With MACE-MPA-0 (machine-learned potential), we obtain for RuAuZnSn (F4̄3m) (remark: doubtful: the cell is unstable against strain in DFT) an elastic constant C11 of 110.6 GPa, an elastic constant C12 of 137.0 GPa and an elastic constant C44 of 23.93 GPa.

Calculations on HfMnAuRh (F4̄3m) with HSE06 hybrid DFT yield a density of states within about 0.2 eV of the Fermi level of 0.448 states/eV per atom, a spin polarisation near the Fermi level of -7.59 % and a largest spin moment on one atom of 4.499 μB.